Compound  Symmetry  Functional  Remark  Result
Ba3Sr3Ag2Zn  Amm2  DFT-r2SCAN  -  convex hull distance ΔE_hull 91 meV/atom; atomisation energy per atom 2.17 eV atom⁻¹; electronic density of states at the Fermi level N(EF) 0.83 per eV per atom; γ_bare 17.64 mJ/(mol K²); theoretical density 4.38 g/cm^3
anti-Ruddlesden–Popper Ca4As2O  I4/mmm  DFT-PBEsol  -  lowest optical-branch frequency at the BZ center (negative for an imaginary mode) 103.8 1/cm; mean linear thermal expansivity at 300 K 16.17 ppm/K; basal-plane linear expansion coefficient α⊥ at 300 K 7.945 ppm/K; CTE ∥ c at 300 K 32.63 ppm/K; Grüneisen γ(300 K) 1.734; Cp at 300 K 164.92 J/(mol K)
PbZrS3  Pnma  DFT-r2SCAN  -  phonon contribution to the entropy (T = 50 K) 29.5 J/(mol K); phonon contribution to the entropy (T = 100 K) 67.5 J/(mol K); phonon contribution to the entropy (T = 200 K) 131.0 J/(mol K); phonon contribution to the entropy (T = 298 K) 175.0 J/(mol K); phonon contribution to the entropy (T = 600 K) 259.0 J/(mol K); phonon contribution to the entropy (T = 1000 K) 322.0 J/(mol K)
Bi3Te2Se  P-3m1  r2SCAN+rVV10  -  convex hull distance ΔE_hull 32 meV/atom; atomisation energy per atom 2.81 eV atom⁻¹; electronic density of states at the Fermi level N(EF) 0.03 per eV per atom; γ_bare 0.42 mJ/(mol K²); theoretical density 8.01 g/cm^3; formation energy with SOC -0.188 eV atom⁻¹
Mg-Ni-Al compound MgNi2Al  P4/mmm  DFT-r2SCAN  -  lowest optical-branch frequency at the BZ center (negative for an imaginary mode) 113.4 1/cm; mean linear thermal expansivity at 300 K 13.02 ppm/K; Grüneisen γ(300 K) 1.753; Cp at 300 K 92.48 J/(mol K); absolute entropy at 298.15 K 104.52 J/(mol K)
Sr2Au2Zn3  C2/m  DFT-r2SCAN  -  convex hull distance ΔE_hull 66 meV/atom; atomisation energy per atom 2.61 eV atom⁻¹; electronic density of states at the Fermi level N(EF) 0.50 per eV per atom; γ_bare 8.33 mJ/(mol K²); theoretical density 7.93 g/cm^3; formation energy with SOC -0.500 eV atom⁻¹
aluminum tin sulfide AlSnS2  P3m1  r2SCAN+rVV10  -  convex hull distance ΔE_hull 79 meV/atom; atomisation energy per atom 4.18 eV atom⁻¹; electronic density of states at the Fermi level N(EF) 0.13 per eV per atom; γ_bare 1.24 mJ/(mol K²); theoretical density 4.21 g/cm^3; formation energy with SOC -0.839 eV atom⁻¹
RuPt2  P-3m1  DFT-PBEsol  -  lowest optical-branch frequency at the BZ center (negative for an imaginary mode) 78.30 1/cm; mean linear thermal expansivity at 300 K 7.922 ppm/K; basal-plane linear expansion coefficient α⊥ at 300 K 8.278 ppm/K; CTE ∥ c at 300 K 7.209 ppm/K; Grüneisen γ(300 K) 2.550; Cp at 300 K 75.72 J/(mol K)
Rb-Zn-Sn compound Rb3ZnSn4  Pmmn  DFT-r2SCAN  -  convex hull distance ΔE_hull 31 meV/atom; atomisation energy per atom 2.37 eV atom⁻¹; electronic density of states at the Fermi level N(EF) 0.36 per eV per atom; γ_bare 6.80 mJ/(mol K²); theoretical density 4.26 g/cm^3; formation energy with SOC -0.274 eV atom⁻¹
AuZnIn  F-43m  DFT-r2SCAN  -  convex hull distance ΔE_hull 28 meV/atom; atomisation energy per atom 2.66 eV atom⁻¹; electronic density of states at the Fermi level N(EF) 0.33 per eV per atom; γ_bare 2.37 mJ/(mol K²); theoretical density 10.02 g/cm^3; formation energy with SOC -0.245 eV atom⁻¹
Rb-Sr-Sn compound Rb10SrSn12  I-43m  DFT-r2SCAN  -  heat capacity at 50 K and constant volume 380 J/(mol K); heat capacity at 100 K and constant volume 508 J/(mol K); heat capacity at 200 K and constant volume 557 J/(mol K); heat capacity at 298 K and constant volume 566 J/(mol K); heat capacity at 600 K and constant volume 573 J/(mol K); heat capacity at 1000 K and constant volume 573 J/(mol K)
Pt3Sn with Ag on 7 of 15 Pt sites and Sb on 2 of 5 Sn sites  -  DFT-r2SCAN  it fails the test of stability  volume change vs. the unreacted elements -7.19 %; formation energy relative to the pure elements -0.181 eV/atom; ΔE vs. competing phases 0.13 eV/atom